[r²SCAN+rVV10 with HSE06 band edges] B1 Rb1 Se3 [#14], As atom occupying a Se lattice site, 4e site (0.44, 0.68, 0.68): zero phonon line (electron capture at charge 0) = 1.62 eV, relaxation energy (electron capture at charge 0) = 0.89 eV, mean phonon energy (electron capture at charge 0) = 18 meV, lower bound on the Huang Rhys factor (electron capture at charge 0) = 48.7, classical barrier to nonradiative capture (electron capture at charge 0) = 0.15 eV, emission peak if radiative (electron capture at charge 0) = 0.73 eV
[r²SCAN with HSE06 band edges] skutterudite IrP3, N atom occupying a P lattice site: zero phonon line (hole capture at charge -2) = 0.50 eV, relaxation energy (hole capture at charge -2) = 0.29 eV, mean phonon energy (hole capture at charge -2) = 30 meV, lower bound on the Huang Rhys factor (hole capture at charge -2) = 9.5, classical barrier to nonradiative capture (hole capture at charge -2) = 0.04 eV
[r²SCAN+rVV10 with HSE06 band edges] Ag1 La1 S1 Se2 Sr1 [#63], interstitial H atom: zero phonon line (electron capture at charge 0) = 1.18 eV, relaxation energy (electron capture at charge 0) = 0.58 eV, mean phonon energy (electron capture at charge 0) = 37 meV, lower bound on the Huang Rhys factor (electron capture at charge 0) = 15.9, classical barrier to nonradiative capture (electron capture at charge 0) = 0.16 eV, emission peak if radiative (electron capture at charge 0) = 0.60 eV
[r²SCAN with HSE06 band edges] Ag1 F6 Sb1 [#206], O atom occupying a F lattice site (remark: further charges may be stable): zero phonon line (electron capture at charge 0) = 1.43 eV, relaxation energy (electron capture at charge 0) = 0.89 eV, mean phonon energy (electron capture at charge 0) = 55 meV, classical barrier to nonradiative capture (electron capture at charge 0) = 0.08 eV
[r²SCAN+rVV10 with HSE06 band edges] HgCd3Se4 [P-43m], Hg vacancy: zero phonon line (electron capture at charge -1) = 0.50 eV, relaxation energy (electron capture at charge -1) = 0.49 eV, mean phonon energy (electron capture at charge -1) = 11 meV, lower bound on the Huang Rhys factor (electron capture at charge -1) = 43.3, classical barrier to nonradiative capture (electron capture at charge -1) = 0.00 eV
[r²SCAN+rVV10 with HSE06 band edges] 2H-SnS2 [#164], P atom occupying a S lattice site (remark: further charges may be stable): zero phonon line (electron capture at charge 0) = 1.17 eV, relaxation energy (electron capture at charge 0) = 0.43 eV, mean phonon energy (electron capture at charge 0) = 27 meV, lower bound on the Huang Rhys factor (electron capture at charge 0) = 16.1, classical barrier to nonradiative capture (electron capture at charge 0) = 0.33 eV, emission peak if radiative (electron capture at charge 0) = 0.75 eV
[r²SCAN with HSE06 band edges] zinc gallium oxide (ZnGa2O4) [#74], N atom occupying an O lattice site, 8i site at (0.24, 0.25, 1.0): zero phonon line (hole capture at charge -1) = 1.81 eV, relaxation energy (hole capture at charge -1) = 0.65 eV, mean phonon energy (hole capture at charge -1) = 49 meV, lower bound on the Huang Rhys factor (hole capture at charge -1) = 13.2, classical barrier to nonradiative capture (hole capture at charge -1) = 0.52 eV, emission peak if radiative (hole capture at charge -1) = 1.16 eV
[r²SCAN with HSE06 band edges] scheelite-type KTcO4, Sr atom occupying a K lattice site (remark: further charges may be stable; Its formation energy is below zero at every Fermi level, so either the crystal takes up this defect in bulk, or a competing phase that would limit it isn't listed): zero phonon line (hole capture at charge 0) = 3.31 eV, relaxation energy (hole capture at charge 0) = 0.82 eV, mean phonon energy (hole capture at charge 0) = 82 meV, lower bound on the Huang Rhys factor (hole capture at charge 0) = 10.0, classical barrier to nonradiative capture (hole capture at charge 0) = 1.88 eV, emission peak if radiative (hole capture at charge 0) = 2.49 eV
[r²SCAN with HSE06 band edges] beta-Si3N4, Pt atom occupying a Si lattice site: zero phonon line (hole capture at charge -2) = 3.40 eV, relaxation energy (hole capture at charge -2) = 0.96 eV, mean phonon energy (hole capture at charge -2) = 67 meV, lower bound on the Huang Rhys factor (hole capture at charge -2) = 14.4, classical barrier to nonradiative capture (hole capture at charge -2) = 1.55 eV, emission peak if radiative (hole capture at charge -2) = 2.44 eV
[r²SCAN+rVV10 with HSE06 band edges] LiNbCl6 [R-3], Dy on Li's site (remark: further charges may be stable; The perfect crystal gains by a distortion that a defect or a carrier set off in another calculation, so it is probably unstable at 0 K, and these numbers are for the undistorted form): zero phonon line (hole capture at charge +1) = 2.46 eV, relaxation energy (hole capture at charge +1) = 0.49 eV, mean phonon energy (hole capture at charge +1) = 42 meV, lower bound on the Huang Rhys factor (hole capture at charge +1) = 11.7, classical barrier to nonradiative capture (hole capture at charge +1) = 1.99 eV, emission peak if radiative (hole capture at charge +1) = 1.97 eV
[r²SCAN+rVV10 with HSE06 band edges] ordered Mg0.5Zn0.5Te [#122], Mg vacancy (remark: further charges may be stable): zero phonon line (electron capture at charge -1) = 1.66 eV, relaxation energy (electron capture at charge -1) = 0.39 eV, mean phonon energy (electron capture at charge -1) = 17 meV, lower bound on the Huang Rhys factor (electron capture at charge -1) = 22.5, classical barrier to nonradiative capture (electron capture at charge -1) = 1.05 eV, emission peak if radiative (electron capture at charge -1) = 1.27 eV
[r²SCAN with HSE06 band edges] LiNbO3-type MgTiO3 [R3c], Mg on Ti's site: zero phonon line (electron capture at charge -1) = 3.63 eV, relaxation energy (electron capture at charge -1) = 1.23 eV, mean phonon energy (electron capture at charge -1) = 62 meV, lower bound on the Huang Rhys factor (electron capture at charge -1) = 19.9, classical barrier to nonradiative capture (electron capture at charge -1) = 1.17 eV, emission peak if radiative (electron capture at charge -1) = 2.40 eV